First-principles data

Within r²SCAN, Ti3Nb2Ge3 (titanium niobium germanide) in I4/m is found to have a volume per atom of 16.1 Å³ per atom. Within r²SCAN, NaAgO2 (sodium silver oxide) in Cmcm is found to have a volume per atom of 14.3 Å³ per atom.